Crystal; Space group; System; Method; Remark; ΔE with respect to the FM-initialized state [meV per V atom]
SrVF₆; R3̄m; magnetic moments reversed on every other (0001) plane; optB88-vdW; doubtful: it includes the strain energy of another functional's geometry; 4.20